MnSe2O5 [C2/c] was studied in PBEsol (remark: other calculations of this phase find no net moment), where its total spin moment per formula unit equals 5.00 μB.
Within revPBE, L12 MnPt3 is found to have a total spin moment per formula unit of 4.32 μB.
Within r2SCAN, cerium nickel phosphide (Ce6Ni6P17) [I-43m, No. 217] is found to have a total spin moment per formula unit of 1.89 μB.
CrFeB [Ima2] was studied in r2SCAN, where its total spin moment per formula unit equals 0.00 μB.
magnesium indium plutonium chloride (MgInPuCl6) [P-31c, No. 163] was studied in r2SCAN+rVV10, where its total spin moment per formula unit equals 5.00 μB.
Within r2SCAN+U, cesium sodium tungsten fluoride (CsNaWF6) [P-31c, No. 163] is found to have a total spin moment per formula unit of 2.00 μB.
Ca2Be2As2S [R-3m, No. 166] was studied in r2SCAN+rVV10, where its total spin moment per formula unit equals 0.00 μB.
rubidium cobalt chromium fluoride (RbCoCrF6) [C2/m, No. 12] was studied in PBE+U (remark: other calculations of this phase find no net moment), where its total spin moment per formula unit equals 3.00 μB.
Within r2SCAN, palladium boride (Pd3B) [Pnma, No. 62] is found to have a total spin moment per formula unit of 0.00 μB.
strontium samarium aluminum oxide (SrSmAlO4) [I4mm, No. 107] was studied in r2SCAN+rVV10 (remark: 4f moments left out), where its total spin moment per formula unit equals 0.00 μB.
TiPt2CoGe2 [P-6m2] was studied in r2SCAN (remark: another spin order may be lower), where its total spin moment per formula unit equals 2.23 μB.
cobalt gallium germanide (CoGaGe) [P4/nmm, No. 129] was studied in r2SCAN (remark: the magnetic order is undecided), where its total spin moment per formula unit equals 0.00 μB.
Within r2SCAN+rVV10, caesium sodium bismuth chloride [P-3m1, No. 164] is found to have a total spin moment per formula unit of 0.00 μB.
titanium manganese nitride (TiMn2N) [P4/mmm, No. 123] was studied in r2SCAN+rVV10 (remark: the magnetic order is undecided), where its total spin moment per formula unit equals 0.00 μB.
Within r2SCAN, barium silver indium oxide (Ba2AgInO4) [P4/mmm, No. 123] is found to have a total spin moment per formula unit of 0.00 μB.
Within HSE06+D3, ZnAlSbTe [Pmn21, No. 31] is found to have a total spin moment per formula unit of 0.00 μB.
Within r2SCAN+rVV10, cesium bismuth sulfide (Cs4Bi2S) [C2/m, No. 12] is found to have a total spin moment per formula unit of 0.00 μB.
intermetallic Fe2Mn [Immm, No. 71] was studied in optB86b-vdW (remark: not the ground state; doubtful), where its total spin moment per formula unit equals 1.74 μB.
Within PBEsol, Fe5In [P-3m1] (remark: another spin order may be lower) is found to have a total spin moment per formula unit of 11.43 μB.
Within r2SCAN, strontium iron germanide (SrFe2Ge2) [C2/m, No. 12] is found to have a total spin moment per formula unit of 0.00 μB.
Within r2SCAN+rVV10, potassium manganese selenide (K6MnSe4) [P63mc, No. 186] is found to have a total spin moment per formula unit of 0.00 μB.
Within r2SCANh, indium gallium nitride (InGa15N16) [Im-3m, No. 229] is found to have a total spin moment per formula unit of 0.00 μB.
Within PBE, CoRuCu [I4mm] (remark: another spin order may be lower) is found to have a total spin moment per formula unit of 0.52 μB.
Within r2SCAN+SOC, DyCuOTe [P4/nmm, No. 129] (remark: other calculations of this phase find no net moment) is found to have a total spin moment per formula unit of 4.83 μB.
intermetallic MnFe5Pd2 [Pmmm, No. 47] was studied in PBEsol (remark: another spin order may be lower), where its total spin moment per formula unit equals 17.64 μB.
tantalum nickel carbide (Ta2NiC2) [I4/mmm, No. 139] was studied in r2SCAN, where its total spin moment per formula unit equals 0.00 μB.
Within r2SCAN, scandium titanium niobium boride (ScTiNbB6) [P6mm, No. 183] is found to have a total spin moment per formula unit of 0.00 μB.
Within r2SCAN, vanadium aluminum boride (VAlB4) [P6/mmm, No. 191] is found to have a total spin moment per formula unit of 0.00 μB.
HgSi8S [R3m, No. 160] was studied in r2SCAN+rVV10, where its total spin moment per formula unit equals 0.00 μB.
manganese scandium oxide (Mn2Sc2O7) [Fd-3m, No. 227] was studied in r2SCAN+U, where its total spin moment per formula unit equals 6.00 μB.
Within r2SCAN, yttrium aluminum titanium sulfide (Y3AlTiS7) [P63, No. 173] is found to have a total spin moment per formula unit of 0.00 μB.
Within r2SCAN, lutetium manganese silicide (LuMn2Si2) [I4/mmm, No. 139] is found to have a total spin moment per formula unit of 0.00 μB.